crystal & space group & theory & remark & result \\
\hline
film of Ag(100) on ZnSe2(100) & - & r²SCAN+rVV10 & this method failed a lab check: work of separation & ideal work of separation (W_sep) 1.19 J/m² \\
Mg5Ag2In & I4/mcm & DFT-r2SCAN & - & silver electric field gradient (V_zz) -6.42 ×10²¹ V/m²; (V_xx − V_yy)/V_zz at the Ag site 0.05; indium electric field gradient (V_zz) 5.79 ×10²¹ V/m²; (V_xx − V_yy)/V_zz at the In site 0.00; abs(C_Q) for In 108 MHz; highest zero-field quadrupole resonance frequency of the In nuclei 18.0 MHz \\
C8H12Cl6N4O2Re & P21/c & r²SCAN+rVV10 & - & volume 12 Å³ per atom \\
FeV3Sb2P6O24 & #1 & r²SCAN+U & - & spontaneous magnetization 0.074 T \\